According to r²SCAN with HSE06 band edges, a N self-interstitial in ordered Sc0.125Ga0.875N (Cm, #8) has a number of unpaired spins in charge state +2 of 1, a number of unpaired spins in charge state +1 of 2, a number of unpaired spins in charge state 0 of 1 and a number of unpaired spins in charge state -1 of 0.00.
According to DFT (r2SCAN), GaPt6Rh (Fmmm, #69) has an EFG Vzz (Rh) of -2.56 ×10²¹ V/m², an EFG Vzz (Ga) of 1.27 ×10²¹ V/m², an asymmetry parameter η of the Ga EFG tensor of 0.42, a Ga NQCC (absolute value) of 5.24 MHz and a highest ν_NQR(Ga) of 2.69 MHz.
According to PBE0, C on O's site next to a vacancy of O in β-Ga2O3 (C2/m) (remark: the host may rearrange around C_O–v_O(+4)) has a transition level (+4/+2) above Ev of 2.07 eV.
At the DFT (r2SCAN) level, BBrO3Pb2 (P321, #150) shows a Fröhlich coupling constant α for electrons of 3.72, a polaron binding energy for electrons of 114 meV, a polaron mass for electrons of 2.2 m_0, a Fröhlich polaron coupling constant for holes of 4.26, a hole-polaron binding energy Eb of 130 meV and a polaron effective mass mp* (holes) of 3.2 m_0.
According to DFT (r2SCAN), B2Ba2O5 (Immm, #71) has an energy spacing of the two uppermost valence bands of 0.88 eV.
According to DFT (r2SCAN), FrAm2Ta3O10 (P4/mmm) has an Am 6d partial density of states at the Fermi level per eV per Am atom of 0.013, an Am 5f partial density of states at the Fermi level per eV per Am atom of 1.63, a Ta 5d partial density of states at the Fermi level per eV per Ta atom of 0.029 and an O 2p partial density of states at the Fermi level per eV per O atom of 0.021.
According to DFT (r2SCAN), CLa3S2 (Fddd, #70) has a stiffness matrix element C44 of 37.1 GPa, a stiffness matrix element C55 of 74.2 GPa and a stiffness matrix element C66 of 37.7 GPa.
According to r²SCAN and r²SCAN+rVV10, alpha-HIO3 (remark: signs depend on the cell's orientation) has a Pockels tensor component r52 of -7.00 pm/V, a Pockels tensor component r63 of -6.11 pm/V and a Pockels tensor component r41 of -5.18 pm/V.
According to DFT (r2SCAN), a dilute Si solute in AlB2-type ScB2 (P6/mmm) (remark: it replaces B; with a chemical potential of -1.35 eV for the replaced atom) has a solution energy relative to the elemental solute of -0.23 eV.
According to r²SCAN+U+rVV10, Br6Cu2V (C2/c, #15) has a DOS at the Fermi level of 0.15 per eV per atom.
According to DFT (r2SCAN), IrLa2Rh4Sb3 (P-4m2, #115) has a total spin moment M_spin with spin–orbit coupling (SOC) of 0.75 μB per formula unit.
At the DFT (r2SCAN) level, AgPt12Sn3 (P4/mmm, #123) shows a shortest Pt–Sn distance of 2.78 angstrom, a Pt–Pt nearest-neighbor distance of 2.82 angstrom and a shortest Pt–Ag distance of 2.83 angstrom.
According to r²SCAN+rVV10, In2MnS3Se (P1, #1) (temp. 600 K) has a lattice thermal conductivity (κl) along [100] of 2.0 W/mK, a κL,b of 2.1 W/mK and a c-axis phonon thermal conductivity kph of 2.8 W/mK.
At the PET-OMAD-S (machine-learned potential) level, CScTeY (P63mc, #186) (in the unit cell of YScCSe) shows a modulus of rigidity (Hill average) of 85.41 GPa, a polycrystalline Young's modulus (Hill) of 213.0 GPa, a c11 of 221.7 GPa, a c12 of 74.50 GPa, a c13 of 107.6 GPa and a c33 of 251.0 GPa.
At the hybrid DFT (HSE06) level, F3O4PSn3 (R3, #146) shows a magnetic moment of 0.00 μB/atom.
At the r²SCAN+rVV10 level, 1L ZrSe3 supported on W (111) (remark: the sheet didn't stay whole) shows an ideal work of separation (unrelaxed) of 3.95 J/m2, a monolayer–substrate separation of 1.94 angstrom, a work function Φ of the contact of 4.25 eV and a sheet-induced vacuum level shift of 0.719 eV.